| crystal | symmetry | theory | remark | result |
|---|---|---|---|---|
| CoCu | P-6m2, hexagonal | LDA | - | volume of the conventional unit cell (2 atoms) 21.34 Å³ |
| ScCu2O4 | I4_1/a, tetragonal | PBEsol | - | volume of the conventional unit cell 274.3 Å³; number of atoms in the cell 28 |
| Na6BaSn2O6 | R-3 | r²SCAN | - | volume of the conventional unit cell (hexagonal axes) 734.4 Å³; number of formula units Z 3 |
| Al2S2IBr | Cm, monoclinic | HSE06+D3 | - | volume of the conventional unit cell 359.9 Å³; number of atoms in the cell 12 |
| KBaSb | F-43m, cubic | r²SCAN+D4 | - | volume of the conventional unit cell 555.5 Å³; number of formula units Z 4 |
| rock-salt NaF | Fm-3m, cubic | r²SCAN+rVV10 | - | volume of the conventional unit cell (Z = 4) 95.52 Å³ |
| NbAuLi | Cmme, orthorhombic | BLYP | doubtful: it relaxed to a cell whose proportions differ from the given one's by over 8% | volume of the conventional unit cell 209.5 Å³; number of formula units Z 4 |
| YPt2GaSi | P4/nmm | r²SCAN | - | volume of the conventional unit cell (10 atoms) 176.9 Å³ |
| Ca2NBr | R-3m, rhombohedral | PBEsol | - | volume of the conventional unit cell (hexagonal axes, 12 atoms) 237.5 Å³; volume per atom 19.79 Å³ |
| CaSn2O4 | Imma, orthorhombic | r²SCAN | - | volume of the conventional unit cell 430.6 Å³; number of formula units Z 4 |
| LiAuSb | F-43m, cubic | PET-OMat-S (machine-learned potential) | - | volume of the conventional unit cell 267.0 Å³; number of formula units Z 4 |
| Janus SnSSe | P3m1, trigonal | LDA | - | volume of the conventional unit cell 69.00 Å³; number of atoms in the cell 3; volume per atom 23.00 Å³ |